Simulation summary

Sr2Rh2Al (C2/c, monoclinic)
functional: DFT-r2SCAN
unit cell volume: 463.0 Å³
number of atoms in the cell: 20

Hf4GaSi (I422, tetragonal)
functional: DFT-HSE06
unit cell volume (12 atoms): 231.5 Å³

ZnMnN2 (I-42d)
functional: DFT-r2SCAN
unit cell volume (16 atoms): 179.7 Å³
volume per atom: 11.23 Å³

KBaAs (P-62m)
functional: N12
volume of the unit cell: 310.1 Å³
number of atoms in the cell: 9
volume per atom: 34.46 Å³

LaPd2P2 (I4/mmm)
functional: DFT-PBEsol
volume of the unit cell (10 atoms): 170.8 Å³

K2LiGaF6 (P4/mmm, tetragonal)
functional: DFT-r2SCAN
unit-cell volume: 127.3 Å³
number of atoms in the cell: 10

InGaN2 (P-4m2, tetragonal)
functional: DFT (LDA)
cell volume V (4 atoms): 52.54 Å³

YPaAs2 (I41/amd)
functional: DFT-r2SCAN
cell volume: 393.0 Å³
number of atoms in the cell: 16
volume per atom: 24.56 Å³

Pb4MgSe5 (I4, tetragonal)
functional: DFT-PBEsol
volume of the unit cell: 539.9 Å³
number of formula units Z: 2
volume per atom: 27.00 Å³

KCuSe2 (P4/mbm)
functional: DFT-r2SCAN
unit-cell volume: 208.0 Å³
number of formula units Z: 2

Li2TiMoO6 (P4/mmm)
functional: MACE-MPA-0 (machine-learned potential)
unit cell volume: 117.5 Å³
number of formula units Z: 1

Nb4SiC2 (P6_3/mmc, hexagonal)
functional: DFT-r2SCAN
conventional cell volume: 196.7 Å³
number of atoms in the cell: 14

Ca2AlBiO6 (P2_1/c, monoclinic)
functional: DFT-HSE06
unit cell volume (Z = 2): 232.9 Å³

Nb3Zr2W3 (Immm, orthorhombic)
functional: DFT-r2SCAN
volume of the conventional unit cell (16 atoms): 289.9 Å³

BeB2O4 (P1, triclinic)
functional: DFT-r2SCAN
conventional cell volume: 198.8 Å³
number of formula units Z: 4

GeTcO4 (P2/c, monoclinic)
functional: DFT-r2SCAN
volume of the unit cell (12 atoms): 120.1 Å³

BaB2Se6 (C2/m, monoclinic)
functional: DFT-r2SCAN
unit cell volume: 476.8 Å³
number of formula units Z: 2

Sr2P7Cl (C2/c, monoclinic)
functional: r2SCAN+rVV10
cell volume: 3874 Å³
number of atoms in the cell: 160

Co2SeS3 (P2_1, monoclinic)
functional: DFT-r2SCAN
unit cell volume (12 atoms): 177.8 Å³

Cu2Sn3 (R-3c, rhombohedral)
functional: PET-OMat-S (machine-learned potential)
unit cell volume (hexagonal axes, Z = 6): 653.0 Å³

Ti4Ag3 (I4/mmm, tetragonal)
functional: DFT-r2SCAN
unit cell volume (14 atoms): 239.4 Å³
volume per atom: 17.10 Å³

CaC2 (P4_2/mnm, tetragonal)
functional: DFT (LDA)
unit cell volume (6 atoms): 96.90 Å³

SrSnO (P2_1/m, monoclinic)
functional: DFT-r2SCAN
unit cell volume (48 atoms): 1163 Å³
volume per atom: 24.23 Å³

MgHgZn2Se4 (P3m1)
functional: DFT (LDA)
volume of the unit cell: 194.6 Å³
number of atoms in the cell: 8
volume per atom: 24.32 Å³